First-principles data

r2SCAN + SOC gives mobile electrons in hexagonal YbMgGa4 [P-6m2] (remark: The undoped crystal's own electrons and holes change the coefficient by 10 μV/K or more up to 10²¹ per cm³ at 300 K, up to 10²¹ at 600 K and up to 10²¹ at 900 K, and the second set's often at heavier doping and lower temperature too. Those values hang on the overlap, and on giving electrons and holes the same relaxation time. r2SCAN can close a real gap. HSE06 gives these bands no gap) a Seebeck coefficient α for a doping density of 1e+18/cm³ at 600 K of -54 uV/K, a Seebeck coefficient α for a doping density of 1e+19/cm³ at 600 K of -54 uV/K, a Seebeck coefficient α for a doping density of 1e+20/cm³ at 600 K of -53 uV/K and a Seebeck coefficient α for a doping density of 1e+21/cm³ at 600 K of -46 uV/K.
Experimentally, CdS (P63mc) has a band gap of 2.4 eV (295 K). DD-RSH-CAM with spin-orbit coupling predicts that wurtzite CdS [P63mc] (on the r2SCAN+rVV10 structure) has a computed direct band gap of 2.80 eV.